Q: What does r2SCAN give for CaMg2TeO6 [R3] (T = 300 K)?
A: The lattice thermal conductivity (a) is 7.2 W/(m K), the lattice thermal conductivity (b) is 7.2 W/(m K) and the lattice thermal conductivity (c) is 6.2 W/(m K).